gamma-UNa2F6 by r2SCAN+U → volume of the unit cell 249.7 Å³, number of atoms in the cell 18, volume per atom 13.87 Å³
RuCd7Hg8Te8Se8 (P1, #1) by r2SCAN+rVV10 → unit cell volume 1000 Å³, number of formula units Z 1
RuNi2Mg2Li3O8 (Cmm2, #35) by r2SCAN+U → volume of the conventional unit cell (32 atoms) 288.3 Å³
Sc8LaGe2S8 (P2/m, #10) by r2SCAN meta-GGA → cell volume (19 atoms) 391.2 Å³, volume per atom 20.59 Å³